First-principles data

## Sr2Ca3Zn2 in C2/m
r²SCAN results
Zn local moment: 0.15 μ_B